DFT results

compound  space group  method  permittivity at 633 nm (ε1)  permittivity at 633 nm (ε2)
CaAgO2  Cmmm  r2SCAN  -2.9  4.0